compound; space group; system; method; result
Sc2MgRh; Fm-3m; -; r2SCAN; "mean Bader basin volume (Sc) 12.5 Å³; mean Bader basin volume (Mg) 8.3 Å³; mean Bader basin volume (Rh) 42.3 Å³"
HfAl4C4; P-3m1; at 300 K; r2SCAN; "cubic forces at classical thermal displacements percent of harmonic 13; four phonon percent of heat carrying phonons scattering 3; tunnelling percent of conductivity 2"
wurtzite AlN; P6₃mc, hexagonal; manganese in an interstitial position; HSE06; "transition level above valence band (+3/+2) 0.69 eV; transition level below conduction band (+3/+2) 4.91 eV; transition level above valence band (+2/+1) 2.54 eV; transition level below conduction band (+2/+1) 3.06 eV; transition level above valence band (+1/0) 4.70 eV; transition level below conduction band (+1/0) 0.90 eV"
SrSc₂O₄; Pnma, orthorhombic; strontium-site vacancy; r²SCAN with HSE06 band edges; "transition level above valence band (-1/-2) 1.05 eV; transition level below conduction band (-1/-2) 4.10 eV"